DFT results

SiGe in Cm / Tersoff (force field) / unit cell volume 510.6 Å³ / number of atoms in the cell 24
tantalum vanadium molybdenum carbide TaVMoC2 in R3m, No. 160 / DFT-PBEsol / unit cell volume (hexagonal axes, Z = 3) 168.5 Å³
CsRbAg2Te2 in P-3m1 / DFT-PBEsol / conventional cell volume 207.9 Å³ / number of formula units Z 1
barium titanium niobium oxide Ba2TiNbO6 in P4/mmm, No. 123 / MACE-MPA-0 (machine-learned potential) / volume of the conventional unit cell (10 atoms) 137.9 Å³ / volume per atom 13.79 Å³
cobalt platinum silicide CoPtSi in P6_3/mmc, No. 194 / SevenNet-l3i5 (machine-learned potential) / volume of the unit cell 75.84 Å³ / number of atoms in the cell 6 / volume per atom 12.64 Å³
lead magnesium selenide Pb4MgSe5 in R-3m, No. 166 / r2SCAN+rVV10 / cell volume V (hexagonal axes, Z = 3) 816.9 Å³ / volume per atom 27.23 Å³
cobalt copper telluride CoCuTe4 in P2_1/c, No. 14 / DFT-PBEsol / volume of the conventional unit cell 257.3 Å³ / number of atoms in the cell 12
K2NaSbS2Se2 in Fmm2, No. 42 / DFT-r2SCAN / conventional cell volume (Z = 4) 916.2 Å³